Computed values

## SrSn2Br5Cl (Cm, No. 8)
MS1 results
remark: doubtful
mh* (harmonic average over directions): 1.877 m₀

## InB4N5 (I-4, No. 82)
MS-PBEl results
mh* (harmonic average over directions): 0.903 m₀

## Na2HfCl4Br2 (C2/m, No. 12)
GGA-PBEsol results
remark: doubtful
mh* (harmonic average over directions): 1.893 m₀

## AcScSeO6 (P312)
GGA-PBEsol results
mh* (harmonic average over directions): 1.352 m₀
G_Hill: 53.18 GPa
modulus of elasticity (Hill average): 140.8 GPa
c11: 235.7 GPa
c12: 120.7 GPa

## Ba2Bi2O7 (C2/m, No. 12), (010) in-plane biaxial strain of -3.6%
GGA-PBEsol results
remark: doubtful
mh* (harmonic average over directions): 1.818 m₀

## SnPb3Se2Te2 (Fmm2, No. 42)
HSE results
mh* (harmonic average over directions): 0.142 m₀
alloy formation enthalpy from the Pmm2 parent compounds Pb2SeTe and Sn2SeTe: -0.464 meV/atom

## In5AlSb6 (Pm)
r²SCAN results
mh* (harmonic average over directions): 0.055 m₀

## Al4Ga2Sb5As (R3, No. 146)
LDA results
mh* (harmonic average over directions): 0.163 m₀
alloy formation enthalpy from the R3 parent compounds Al2GaSb3 and Al2GaAs3: 0.037 meV/atom

## B2SbAs (Cm), +3% uniaxial strain along [100]
GLLB-SC results
mh* (harmonic average over directions): 0.281 m₀

## ordered BiTeI0.5Cl0.5 (P3m1, No. 156)
LDA results
mh* (harmonic average over directions): 1.125 m₀

## LuYO3 (P2/m, No. 10)
r²SCAN results
mh* (harmonic average over directions): 0.972 m₀
highest zone-center phonon frequency of the computed cell: 604.5 1/cm

## MgScNO (Pbcm)
OFR2 results
remark: doubtful
mh* (harmonic average over directions): 0.502 m₀

## YSc4GaN6 (P3m1, No. 156)
r²SCAN results
mh* (harmonic average over directions): 0.614 m₀
G_Hill: 123.9 GPa
modulus of elasticity (Hill average): 309.4 GPa
c11: 395.2 GPa
c12: 125.6 GPa

## C6H2Cl2O4 (P2_1/c, No. 14), (001) in-plane biaxial strain of -1%
r²SCAN+D3(BJ) results
mh* (harmonic average over directions): 2.873 m₀
elastic strain energy: 0.239 meV/atom
mean in-plane stress σ∥ (positive = tensile): -0.326 GPa

## ordered Mg0.25Cd0.5Hg0.25S0.25Te0.75 (Pm, No. 6)
r²SCAN+rVV10 results
mh* (harmonic average over directions): 0.199 m₀

## CuZnScSe3 (Cm, No. 8)
LDA results
remark: doubtful
mh* (harmonic average over directions): 0.789 m₀

## Rb2TaSBr5 (I4mm)
r²SCAN results
remark: doubtful
mh* (harmonic average over directions): 1.311 m₀

## YLuAg2Te4 (P-3m1, No. 164), 1/1 superlattice
TASK results
mh* (harmonic average over directions): 0.277 m₀

## Na2FeC5N6H4O3 (Pnnm, No. 58), (001) in-plane biaxial strain of -3%
r²SCAN results
remark: doubtful
mh* (harmonic average over directions): 5.787 m₀

## ordered Sc0.4Ga0.6N (Imm2, No. 44)
GGA-PBEsol results
remark: doubtful
mh* (harmonic average over directions): 0.750 m₀

## NaCdIrH6 (F-43m, No. 216)
TASK results
mh* (harmonic average over directions): 1.539 m₀

## ZnSiN2 (R3m, No. 160)
PBEsol+D3(BJ) results
mh* (harmonic average over directions): 0.600 m₀

## ordered YAgTe0.5Se1.5 (Cm, No. 8)
GGA-PBEsol results
mh* (harmonic average over directions): 0.373 m₀
G_Hill: 26.26 GPa
modulus of elasticity (Hill average): 67.94 GPa
highest zone-center phonon frequency of the computed cell: 192.0 1/cm
alloy formation enthalpy from the P-421m parent compounds YAgSe2 and YAgTe2: 7.749 meV/atom
VRH Poisson's ratio: 0.293

## CdBiAsO5 (P-1, No. 2), (001) in-plane biaxial strain of +3%
LDA results
remark: doubtful
mh* (harmonic average over directions): 3.944 m₀

## Li2TeBr6 (R-3, No. 148)
rVV10 results
mh* (harmonic average over directions): 1.554 m₀
G_Hill: 9.73 GPa
modulus of elasticity (Hill average): 24.82 GPa
c11: 40.29 GPa
c12: 12.62 GPa
c13: 9.46 GPa

## TlBiCl6 (P312)
mTASK results
mh* (harmonic average over directions): 2.868 m₀

## Al2S2Te (I4_1md, No. 109)
r²SCAN+D4 results
mh* (harmonic average over directions): 1.757 m₀
highest zone-center phonon frequency of the computed cell: 483.9 1/cm

## Na4AuBr2Cl (P2/m, No. 10)
TASK results
mh* (harmonic average over directions): 1.055 m₀

## Na4H2O2BrCl (Pm, No. 6)
r²SCAN+D3(BJ) results
remark: doubtful
mh* (harmonic average over directions): 1.244 m₀

## brookite TiO2 (Pbca, No. 61), (001) in-plane biaxial strain of -1.5%
GGA-PBEsol results
mh* (harmonic average over directions): 1.420 m₀
elastic strain energy: 5.079 meV/atom
mean in-plane stress σ∥ (positive = tensile): -4.713 GPa
observed: unstrained TiO2 (anatase, I41/amd): hole mass 0.8 m_e (298 K)

## Mg2P2O7 (P2_1/c, No. 14), constrained to the Fe2P2O7 lattice
MS1 results
mh* (harmonic average over directions): 3.243 m₀

## CaZnAsI (R-3m, No. 166), +3.6% [1-100]/[0001] shear strain
rev-vdW-DF2 results
mh* (harmonic average over directions): 0.283 m₀
elastic strain energy: 0.736 meV/atom
shearing stress: 0.193 GPa